| formula | space group | functional | result |
|---|---|---|---|
| hexagonal Al<sub>8</sub>VMo<sub>3</sub>N<sub>16</sub>H<sub>8</sub> | P6<sub>3</sub>/mmc | r2SCAN | cell volume V (72 atoms) 680.4 Å³ |
| Ti2MoRuN4 | P-6m2 | HISS | cell volume V 76.77 Å³; number of atoms in the cell 8; volume per atom 9.596 Å³ |
| orthorhombic PbSrZr<sub>2</sub>O<sub>6</sub> | Cmmm | LDA | cell volume V 271.1 Å³; number of formula units Z 2 |
| tetragonal Ag<sub>2</sub>PdSiO<sub>4</sub> | I-4m2 | PBEsol | cell volume V (16 atoms) 186.7 Å³ |
| monoclinic Al<sub>2</sub>NbO<sub>5</sub> | P2<sub>1</sub>/c | r2SCAN | cell volume V (32 atoms) 309.1 Å³; volume per atom 9.660 Å³ |
| orthorhombic YAg<sub>2</sub>InS<sub>4</sub> | Imma | r2SCAN | cell volume V 666.2 Å³; number of formula units Z 4 |
| orthorhombic Ta<sub>2</sub>NbRu<sub>3</sub>GeSi<sub>2</sub> | Amm2 | N12 | cell volume V (Z = 2) 265.8 Å³ |
| Nb2O5 | P2/m | SevenNet-l3i5+D3(BJ) (machine-learned potential) | cell volume V 99.92 Å³; number of atoms in the cell 7 |
| orthorhombic YNb<sub>2</sub>V<sub>4</sub>Sn<sub>6</sub> | C222 | PBE | cell volume V (Z = 2) 512.6 Å³; volume per atom 19.72 Å³ |
| hexagonal NbWIr<sub>6</sub> | P-6m2 | r2SCAN+D3(BJ) | cell volume V (8 atoms) 115.7 Å³ |
| trigonal GaAl<sub>2</sub>As<sub>3</sub> | P3m1 | WC | cell volume V 279.1 Å³; number of atoms in the cell 12 |
| tetragonal Sr<sub>2</sub>ZrGe<sub>4</sub>O<sub>12</sub> | P4/nbm | r2SCAN | cell volume V 525.5 Å³; number of formula units Z 2; volume per atom 13.83 Å³ |
| tetragonal InB<sub>3</sub>P<sub>2</sub>Sb<sub>2</sub> | P-4m2 | r2SCAN | cell volume V 144.4 Å³; number of formula units Z 1 |
| monoclinic ScGa<sub>3</sub>N<sub>4</sub> | Cm | HSE06 | cell volume V (16 atoms) 193.8 Å³ |
| monoclinic SrCaGe<sub>2</sub>N<sub>2</sub> | P2<sub>1</sub>/m | PET-OMat-S (machine-learned potential) | cell volume V 210.6 Å³; number of atoms in the cell 12; volume per atom 17.55 Å³ |
| Cd4Mg2Se5Te | Cm | BLYP+D3(BJ) | cell volume V 690.1 Å³; number of formula units Z 2 |
| monoclinic FeAsO | P2<sub>1</sub>/c | r2SCAN | cell volume V (Z = 4) 158.5 Å³; volume per atom 13.21 Å³ |
| rhombohedral Ta<sub>2</sub>Mn<sub>3</sub>Co | R-3m | SevenNet-0 (machine-learned potential) | cell volume V (hexagonal axes) 235.1 Å³; number of formula units Z 3 |
| monoclinic GaI | C2/m | LDA | cell volume V 276.6 Å³; number of formula units Z 4 |
| Y2CoNi | P4/mmm | SevenNet-l3i5 (machine-learned potential) | cell volume V (4 atoms) 76.93 Å³; volume per atom 19.23 Å³ |
| rhombohedral InBPSb | R3m | MACE-MPA-0+D3(BJ) (machine-learned potential) | cell volume V (hexagonal axes, Z = 3) 258.9 Å³ |
| trigonal K<sub>2</sub>W<sub>3</sub>O<sub>9</sub> | P-3m1 | PET-OMAD-S (machine-learned potential) | cell volume V (14 atoms) 175.5 Å³ |
| cubic perovskite KCdF<sub>3</sub> | - | WC | cell volume V 85.16 Å³; number of formula units Z 1 |
| YCoBN | P4/nmm | vdW-DF-cx | cell volume V 88.99 Å³; number of formula units Z 2 |
| rock-salt CdTe | Fm-3m | r2SCAN | cell volume V 223.9 Å³; number of atoms in the cell 8 |
| YScN2 | P3m1 | PET-MAD-S 1.6 (machine-learned potential) | cell volume V 155.9 Å³; number of formula units Z 3; volume per atom 12.99 Å³ |
| rhombohedral YAlPAs | R3m | MS1 | cell volume V (hexagonal axes) 652.7 Å³; number of atoms in the cell 24 |
| cubic KNaTaAsO<sub>6</sub> | F-43m | r2SCAN | cell volume V (Z = 4) 442.6 Å³ |
| tetragonal TlGaTe<sub>2</sub> | I4/mcm | HSE06 | cell volume V (Z = 4) 508.0 Å³ |
| rhombohedral VNbCSi | R3m | LDA | cell volume V (hexagonal axes, 12 atoms) 149.8 Å³ |
| monoclinic La<sub>10</sub>PN | P2/m | r2SCAN | cell volume V (12 atoms) 414.1 Å³ |
| orthorhombic YSc<sub>2</sub>Al | Immm | r2SCAN | cell volume V (Z = 2) 194.6 Å³ |